DFT results

| crystal | symmetry | method | result |
|---|---|---|---|
| PdCuSn4 | P4/mmm | r2SCAN | conventional cell volume 134.5 Å³; number of formula units Z 1 |
| Ta2ZnBr6 | C2/m | rev-vdW-DF2 | conventional cell volume (18 atoms) 436.5 Å³ |
| InGaNAs | R3m | PBEsol | conventional cell volume (hexagonal axes, 12 atoms) 226.3 Å³ |
| ZrTiTaGe2 | Cmmm | PET-OMat-S (machine-learned potential) | conventional cell volume 349.5 Å³; number of formula units Z 4; volume per atom 17.47 Å³ |